Calculated properties

Compound & Symmetry & Functional & Result \\
\hline
GdRe$_{4}$Si$_{2}$ & #58 & DFT (r2SCAN) & percent a-axis strain at 1% volumetric strain 0.33; axial strain ε$_{b}$ (%) at a volume strain of 1% 0.36; Δc/c$_{0}$ in percent at a ΔV/V$_{0}$ of 1% 0.31 \\
CrAu4 & I4/m & DFT (r2SCAN) & percent a-axis strain at 1% volumetric strain 0.32; Δc/c$_{0}$ in percent at a ΔV/V$_{0}$ of 1% 0.36 \\
La3B2N4 & Immm & DFT (r2SCAN) & percent a-axis strain at 1% volumetric strain 0.45; axial strain ε$_{b}$ (%) at a volume strain of 1% 0.27; Δc/c$_{0}$ in percent at a ΔV/V$_{0}$ of 1% 0.28 \\
EuPtGe3 & I4mm & DFT (r2SCAN) & percent a-axis strain at 1% volumetric strain 0.35; Δc/c$_{0}$ in percent at a ΔV/V$_{0}$ of 1% 0.30 \\
stannite-type Cu$_{2}$FeSnSe$_{4}$ & - & DFT (r2SCAN) & percent a-axis strain at 1% volumetric strain 0.31; Δc/c$_{0}$ in percent at a ΔV/V$_{0}$ of 1% 0.38 \\
monoclinic AgO & - & DFT (r2SCAN) & percent a-axis strain at 1% volumetric strain 0.15; axial strain ε$_{b}$ (%) at a volume strain of 1% 0.71; Δc/c$_{0}$ in percent at a ΔV/V$_{0}$ of 1% 0.16 \\
Rh$_{5}$Ge$_{3}$ & #55 & DFT (r2SCAN) & percent a-axis strain at 1% volumetric strain 0.43; axial strain ε$_{b}$ (%) at a volume strain of 1% 0.61; Δc/c$_{0}$ in percent at a ΔV/V$_{0}$ of 1% -0.04 \\
Co$_{3}$GaAl$_{2}$ & #123 & DFT (r2SCAN) & percent a-axis strain at 1% volumetric strain 0.35; Δc/c$_{0}$ in percent at a ΔV/V$_{0}$ of 1% 0.29 \\
Nd3GaO6 & Cmc21 & DFT (r2SCAN) & percent a-axis strain at 1% volumetric strain 0.36; axial strain ε$_{b}$ (%) at a volume strain of 1% 0.38; Δc/c$_{0}$ in percent at a ΔV/V$_{0}$ of 1% 0.25 \\
Bi$_{2}$MgSnO$_{6}$ & #146 & DFT (r2SCAN) & percent a-axis strain at 1% volumetric strain 0.24; Δc/c$_{0}$ in percent at a ΔV/V$_{0}$ of 1% 0.52 \\
monoclinic double perovskite Sr$_{2}$InNbO$_{6}$ & - & DFT (r2SCAN) & percent a-axis strain at 1% volumetric strain 0.31; axial strain ε$_{b}$ (%) at a volume strain of 1% 0.35; Δc/c$_{0}$ in percent at a ΔV/V$_{0}$ of 1% 0.33 \\
Ba2Ag2SeSF2 & P4mm & DFT (r2SCAN) & percent a-axis strain at 1% volumetric strain 0.26; Δc/c$_{0}$ in percent at a ΔV/V$_{0}$ of 1% 0.48 \\
SiTeSe & #12 & r2SCAN+rVV10 & percent a-axis strain at 1% volumetric strain 0.47; axial strain ε$_{b}$ (%) at a volume strain of 1% 0.08; Δc/c$_{0}$ in percent at a ΔV/V$_{0}$ of 1% 0.36 \\
Bi$_{3}$AsS$_{6}$ & #11 & r2SCAN+rVV10 & percent a-axis strain at 1% volumetric strain 0.28; axial strain ε$_{b}$ (%) at a volume strain of 1% 0.17; Δc/c$_{0}$ in percent at a ΔV/V$_{0}$ of 1% 0.53 \\
ScTiN$_{2}$ & #166 & DFT (r2SCAN) & percent a-axis strain at 1% volumetric strain 0.34; Δc/c$_{0}$ in percent at a ΔV/V$_{0}$ of 1% 0.32 \\
CaMg$_{2}$Sb$_{2}$ & #164 & r2SCAN+rVV10 & percent a-axis strain at 1% volumetric strain 0.30; Δc/c$_{0}$ in percent at a ΔV/V$_{0}$ of 1% 0.40 \\
tetragonal Y$_{2}$Ge$_{2}$O$_{7}$ & - & DFT (r2SCAN) & percent a-axis strain at 1% volumetric strain 0.34; Δc/c$_{0}$ in percent at a ΔV/V$_{0}$ of 1% 0.33 \\
Gd$_{3}$AlO$_{6}$ & #36 & DFT (r2SCAN) & percent a-axis strain at 1% volumetric strain 0.36; axial strain ε$_{b}$ (%) at a volume strain of 1% 0.39; Δc/c$_{0}$ in percent at a ΔV/V$_{0}$ of 1% 0.25 \\
Al4As2O9 & Pbam & DFT (r2SCAN) & percent a-axis strain at 1% volumetric strain 0.41; axial strain ε$_{b}$ (%) at a volume strain of 1% 0.38; Δc/c$_{0}$ in percent at a ΔV/V$_{0}$ of 1% 0.22 \\
SrBe$_{2}$N$_{2}$ & #140 & DFT (r2SCAN) & percent a-axis strain at 1% volumetric strain 0.18; Δc/c$_{0}$ in percent at a ΔV/V$_{0}$ of 1% 0.64 \\
Cr2(SO4)3 & R-3 & r2SCAN+U & percent a-axis strain at 1% volumetric strain 0.37; Δc/c$_{0}$ in percent at a ΔV/V$_{0}$ of 1% 0.26 \\
V$_{2}$SiO$_{5}$ & #70 & r2SCAN+U & percent a-axis strain at 1% volumetric strain 0.20; axial strain ε$_{b}$ (%) at a volume strain of 1% 0.27; Δc/c$_{0}$ in percent at a ΔV/V$_{0}$ of 1% 0.53 \\
Zr5Ga2C3 & R-3m & DFT (r2SCAN) & percent a-axis strain at 1% volumetric strain 0.30; Δc/c$_{0}$ in percent at a ΔV/V$_{0}$ of 1% 0.40 \\
SrIrGe$_{3}$ & #107 & DFT (r2SCAN) & percent a-axis strain at 1% volumetric strain 0.35; Δc/c$_{0}$ in percent at a ΔV/V$_{0}$ of 1% 0.29 \\
GaCrSe3 & Pnma & DFT (r2SCAN) & percent a-axis strain at 1% volumetric strain 0.47; axial strain ε$_{b}$ (%) at a volume strain of 1% 0.20; Δc/c$_{0}$ in percent at a ΔV/V$_{0}$ of 1% 0.33 \\
Ba$_{3}$GeO$_{5}$ & #140 & DFT (r2SCAN) & percent a-axis strain at 1% volumetric strain 0.41; Δc/c$_{0}$ in percent at a ΔV/V$_{0}$ of 1% 0.19 \\
AgHg2GaS4 & I-42m & DFT (r2SCAN) & percent a-axis strain at 1% volumetric strain 0.30; Δc/c$_{0}$ in percent at a ΔV/V$_{0}$ of 1% 0.41 \\
CuSnF$_{6}$ & #2 & DFT (r2SCAN) & percent a-axis strain at 1% volumetric strain 0.45; axial strain ε$_{b}$ (%) at a volume strain of 1% 0.61; Δc/c$_{0}$ in percent at a ΔV/V$_{0}$ of 1% 0.10 \\
rhombohedral BaBiO$_{3}$ & - & DFT (r2SCAN) & percent a-axis strain at 1% volumetric strain 0.30; Δc/c$_{0}$ in percent at a ΔV/V$_{0}$ of 1% 0.41 \\